AgErSe$_{2}$ (P2$_{1}$2$_{1}$2$_{1}$, #19)
functional: r²SCAN
conventional cell volume (16 atoms): 389.3 Å³
volume per atom: 24.33 Å³

In$_{3}$Ga$_{5}$Se$_{8}$ (Cm, #8)
functional: PET-OMAD-S+D3(BJ) (machine-learned potential)
conventional cell volume: 787.6 Å³
number of formula units Z: 2
volume per atom: 24.61 Å³

SnSi$_{2}$O$_{6}$ (C2, #5)
functional: PET-OMat-S (machine-learned potential)
conventional cell volume: 267.9 Å³
number of atoms in the cell: 18

RuCoAl$_{2}$ (P4/mmm, #123)
functional: GGA-PBEsol
conventional cell volume: 49.46 Å³
number of atoms in the cell: 4

Ca$_{4}$Au$_{3}$In (Pmm2, #25)
functional: r²SCAN
conventional cell volume (8 atoms): 211.4 Å³

In$_{6}$IrSe$_{2}$S (P1, #1)
functional: r2SCAN+rVV10
conventional cell volume: 269.1 Å³
number of atoms in the cell: 10

tetragonal potassium hexachlorostannate (P4/mnc, #128)
functional: GGA-PBE
conventional cell volume: 542.7 Å³
number of atoms in the cell: 18
volume per atom: 30.15 Å³

CaGa2SnO6 (R-3)
functional: r²SCAN
conventional cell volume (hexagonal axes, 30 atoms): 388.0 Å³
volume per atom: 12.93 Å³

Ca$_{4}$P$_{2}$Te (Pnma, #62)
functional: r²SCAN
conventional cell volume (Z = 4): 784.6 Å³
volume per atom: 28.02 Å³

(S$_{4}$N$_{4}$)(SF$_{2}$)$_{4}$ (I$\bar{4}$, #82)
functional: r2SCAN+D4
conventional cell volume: 670.0 Å³
number of atoms in the cell: 40

Hf$_{3}$SSe$_{4}$Te (P3m1, #156)
functional: HSE06+D3(BJ)
conventional cell volume (Z = 1): 215.8 Å³

ZnSnSeTe (P3m1, #156)
functional: r2SCAN+rVV10
conventional cell volume: 234.1 Å³
number of formula units Z: 2

Al4NPBi2 (Pm)
functional: MACE-MPA-0 (machine-learned potential)
remark: doubtful: it relaxed to a cell whose proportions differ from the given one's by over 8%
conventional cell volume: 179.6 Å³
number of atoms in the cell: 8
volume per atom: 22.45 Å³

W$_{2}$MoCo$_{2}$Si$_{4}$ (P3m1, #156)
functional: HSE
conventional cell volume: 131.6 Å³
number of atoms in the cell: 9

BaAuGa$_{2}$Si (I4mm, #107)
functional: HSEsol
conventional cell volume (Z = 2): 212.3 Å³

Cd$_{2}$SnS$_{2}$Se (P3m1, #156)
functional: GGA-PBEsol
conventional cell volume: 130.5 Å³
number of atoms in the cell: 6
volume per atom: 21.76 Å³

Sc$_{4}$CuZnGa$_{2}$ (R$\bar{3}$m, #166)
functional: PET-OMat-S (machine-learned potential)
conventional cell volume (hexagonal axes, 24 atoms): 443.6 Å³
volume per atom: 18.48 Å³

TiZrV$_{2}$N$_{4}$ (P3m1, #156)
functional: r²SCAN
conventional cell volume (8 atoms): 91.68 Å³

chalcopyrite AuInTe$_{2}$
functional: rev-vdW-DF2
conventional cell volume (16 atoms): 551.9 Å³

ZrPtGe (Pnma, #62)
functional: r²SCAN
conventional cell volume (12 atoms): 205.6 Å³

CsK4F5 (C2/m)
functional: GGA-PBEsol
conventional cell volume: 404.5 Å³
number of atoms in the cell: 20
volume per atom: 20.23 Å³

Cs$_{2}$Pb$_{2}$Cl$_{3}$I$_{3}$ (P$\bar{4}$m2, #115)
functional: PET-OMAD-S (machine-learned potential)
conventional cell volume: 423.6 Å³
number of atoms in the cell: 10

Hf$_{2}$ZrRh (P4/mmm, #123)
functional: r2SCAN-L
conventional cell volume (Z = 1): 79.41 Å³

RhNiAl$_{2}$ (Pmma, #51)
functional: GGA-PBEsol
conventional cell volume: 100.1 Å³
number of formula units Z: 2